Calculated properties

crystal & symmetry & functional & bulk modulus [GPa] \\
\hline
cubic Er$_{10}$Mn$_{13}$C$_{18}$ & I$\bar{4}$3m, no. 217 & r²SCAN & 151 \\